Computed values

[DFT (r2SCAN)] orthorhombic Zn₂AuAgSr (space group Imm2): energy above hull = 48 meV/atom, cohesive energy = 2.57 eV/atom, states at Fermi level = 0.35 per eV per atom, unenhanced Sommerfeld coefficient = 4.10 mJ/(mol K²), density = 8.12 g/cm³, formation energy with spin-orbit coupling = -0.370 eV/atom
[DFT (r2SCAN)] orthorhombic AuIrZr₂ (space group Amm2): energy above hull = 0.0 meV/atom, cohesive energy = 6.28 eV/atom, states at Fermi level = 0.58 per eV per atom, unenhanced Sommerfeld coefficient = 5.52 mJ/(mol K²), density = 12.27 g/cm³, formation energy with spin-orbit coupling = -0.821 eV/atom